Simulation summary

DFT-r2SCAN run on Hf5Si4 in P63/mcm finished: interband ε2 (3 eV) = 15, interband ε2 (5 eV) = 12
DFT-r2SCAN run on Sc2NiZn16 in R3m finished: interband ε2 (3 eV) = 22, interband ε2 (5 eV) = 6.4
DFT-r2SCAN run on MoSi2-type TaNi2 finished: interband ε2 (0.5 eV) = 4.7, interband ε2 (0.75 eV) = 17, interband ε2 (1 eV) = 11, interband ε2 (1.25 eV) = 11, interband ε2 (1.5 eV) = 14, interband ε2 (2 eV) = 21
DFT-r2SCAN run on NiPdB in Fdd2 finished: interband ε2 (3 eV) = 13, interband ε2 (5 eV) = 8.4
DFT-r2SCAN run on Zn2Ga3Al in Cmmm finished: interband ε2 (3 eV) = 6.9, interband ε2 (5 eV) = 1.7
DFT-r2SCAN run on BaPd2P2 in P4/mmm finished: interband ε2 (0.5 eV) = 15, interband ε2 (0.75 eV) = 15, interband ε2 (1 eV) = 13, interband ε2 (1.25 eV) = 9.3, interband ε2 (1.5 eV) = 8.0, interband ε2 (2 eV) = 6.1
DFT-r2SCAN run on Mg2Pd2InGa in Pmc21 finished: interband ε2 (3 eV) = 11, interband ε2 (5 eV) = 5.1
DFT-r2SCAN run on YSc2Pd2 in P4/mbm finished: interband ε2 (3 eV) = 8.1, interband ε2 (5 eV) = 8.4
DFT-r2SCAN run on ZrMoZn4 in F-43m finished: interband ε2 (0.5 eV) = 75, interband ε2 (0.75 eV) = 34, interband ε2 (1 eV) = 42, interband ε2 (1.25 eV) = 30, interband ε2 (1.5 eV) = 22, interband ε2 (2 eV) = 23
DFT-r2SCAN run on Ca2Rh2CuSi3 in Amm2 finished: interband ε2 (3 eV) = 8.8, interband ε2 (5 eV) = 6.0
DFT-r2SCAN run on Y5HfAs6 in C2/m finished: interband ε2 (3 eV) = 11, interband ε2 (5 eV) = 9.2
DFT-r2SCAN run on Cu6AlSi in P4/mmm finished: interband ε2 (3 eV) = 9.1, interband ε2 (5 eV) = 7.4
DFT-r2SCAN run on Ca2Au4ZnGa3 in P-4m2 finished: interband ε2 (3 eV) = 4.9, interband ε2 (5 eV) = 6.0
DFT-r2SCAN run on Ti6AlC4 in Cmcm finished: interband ε2 (3 eV) = 15, interband ε2 (5 eV) = 10
DFT-r2SCAN run on Ca2TaPt3Si4 in P-4m2 finished: interband ε2 (0.5 eV) = 45, interband ε2 (0.75 eV) = 34, interband ε2 (1 eV) = 25, interband ε2 (1.25 eV) = 28, interband ε2 (1.5 eV) = 20, interband ε2 (2 eV) = 18
DFT-r2SCAN run on CuAgZn6 in P-6m2 finished: interband ε2 (0.5 eV) = 22, interband ε2 (0.75 eV) = 5.3, interband ε2 (1 eV) = 3.5, interband ε2 (1.25 eV) = 5.2, interband ε2 (1.5 eV) = 5.3, interband ε2 (2 eV) = 23
DFT-r2SCAN run on SrMg9Ir2 in I41/amd finished: interband ε2 (0.5 eV) = 100, interband ε2 (0.75 eV) = 72, interband ε2 (1 eV) = 46, interband ε2 (1.25 eV) = 30, interband ε2 (1.5 eV) = 21, interband ε2 (2 eV) = 17
DFT-r2SCAN run on NiRhZn3 in Cmcm finished: interband ε2 (0.5 eV) = 62, interband ε2 (0.75 eV) = 42, interband ε2 (1 eV) = 31, interband ε2 (1.25 eV) = 32, interband ε2 (1.5 eV) = 25, interband ε2 (2 eV) = 17
r2SCAN+rVV10 run on La2Y4Sb3N2 in I4/mmm finished: interband ε2 (3 eV) = 7.7, interband ε2 (5 eV) = 9.0
DFT-r2SCAN run on Pd2PbBi in Cm finished: interband ε2 (3 eV) = 13, interband ε2 (5 eV) = 7.2
DFT-r2SCAN run on Hf2Zr2Ti3 in C2/m finished: interband ε2 (3 eV) = 16, interband ε2 (5 eV) = 7.3
DFT-r2SCAN run on Zr6IrSn2 in P-62m finished: interband ε2 (0.5 eV) = 45, interband ε2 (0.75 eV) = 33, interband ε2 (1 eV) = 27, interband ε2 (1.25 eV) = 26, interband ε2 (1.5 eV) = 25, interband ε2 (2 eV) = 18
DFT-r2SCAN run on Mn2RuSi in F-43m finished: interband ε2 (3 eV) = 17, interband ε2 (5 eV) = 11
DFT-r2SCAN run on Pd3In in Pmmn finished: interband ε2 (3 eV) = 9.4, interband ε2 (5 eV) = 5.1
DFT-r2SCAN run on PdAuSi in F-43m finished: interband ε2 (3 eV) = 3.5, interband ε2 (5 eV) = 6.8
DFT-r2SCAN run on PdPt12Cu3 in P4/mmm finished: interband ε2 (3 eV) = 10, interband ε2 (5 eV) = 4.4
DFT-r2SCAN run on CaAcMg2 in Fm-3m finished: interband ε2 (0.5 eV) = 47, interband ε2 (0.75 eV) = 39, interband ε2 (1 eV) = 26, interband ε2 (1.25 eV) = 18, interband ε2 (1.5 eV) = 15, interband ε2 (2 eV) = 16
DFT-r2SCAN run on Ni2Al5 in C2/c finished: interband ε2 (3 eV) = 19, interband ε2 (5 eV) = 8.4
DFT-r2SCAN run on Pd8Ga in I4/mmm finished: interband ε2 (3 eV) = 9.6, interband ε2 (5 eV) = 5.1
DFT-r2SCAN run on HfZrPd in P4/nmm finished: interband ε2 (0.5 eV) = 30, interband ε2 (0.75 eV) = 35, interband ε2 (1 eV) = 39, interband ε2 (1.25 eV) = 28, interband ε2 (1.5 eV) = 29, interband ε2 (2 eV) = 29
DFT-r2SCAN run on Sr3Pd2Au3 in Cmcm finished: interband ε2 (3 eV) = 7.6, interband ε2 (5 eV) = 4.6
DFT-r2SCAN run on LaRh3GaB in Cmcm finished: interband ε2 (3 eV) = 13, interband ε2 (5 eV) = 6.7